DFT results

hexagonal actinium titanium oxide (Ac$_{4}$Ti$_{3}$O$_{12}$) [P6$_{3}$, No. 173] by r2SCAN meta-GGA -> net magnetic moment 0.00 μB/formula unit
rhombohedral intermetallic TiWCo$_{4}$ [R-3m, No. 166] by WC (remark: another spin order may be lower) -> total magnetic moment 1.98 μB/formula unit
tetragonal germanium(IV) sulfide [I-42d, No. 122] by HSE06 hybrid DFT -> total magnetic moment 0.00 μB per formula unit
rhombohedral intermetallic Hf$_{2}$Co$_{3}$Al [R-3m, No. 166] by r2SCAN meta-GGA (remark: the magnetic order is undecided) -> magnetic moment 0.00 μB per formula unit
BaMnSnSb [Cmcm] by DFT-LDA (remark: another spin order may be lower) -> magnetic moment per formula unit 3.63 μB
TiTe2O6 [P21/c] by r2SCAN meta-GGA -> total magnetic moment 0.00 μB per formula unit
monoclinic NiTeO$_{4}$ [P2$_{1}$/c, No. 14] by r2SCAN+U -> net moment 0.00 μB/formula unit
cubic sodium technetium oxide (Na$_{2}$TcO$_{4}$) [Fd-3m, No. 227] by r2SCAN meta-GGA -> total magnetic moment per formula unit 1.00 μB
cubic radium chromium plutonium oxide (Ra$_{2}$CrPuO$_{6}$) [Fm-3m, No. 225] by r2SCAN+U -> magnetic moment 0.00 μB/formula unit
Sn(SCN)2 [P-1] by r2SCAN+rVV10 -> magnetic moment 0.00 μB per formula unit
tetragonal nickel cobalt sulfide (NiCoS$_{2}$) [P-4m2, No. 115] by r2SCAN+rVV10 -> magnetic moment 0.00 μB/formula unit
triclinic intermetallic ScCoZn$_{3}$ [P-1, No. 2] by r2SCAN meta-GGA -> total moment μ$_{tot}$ 0.51 μB per formula unit
monoclinic lithium pertechnetate [P2$_{1}$/c, No. 14] by r2SCAN meta-GGA -> total magnetic moment 0.00 μB per formula unit
orthorhombic intermetallic VRuNiAu [Pmmm, No. 47] by r2SCAN meta-GGA (remark: doubtful) -> net moment 0.20 μB/formula unit
monoclinic Al$_{2}$BeGeN$_{4}$ [Pc, No. 7] by r2SCAN meta-GGA -> magnetic moment 0.00 μB per formula unit
FeAl [P21/m] by r2SCAN meta-GGA -> total moment μ$_{tot}$ 0.00 μB per formula unit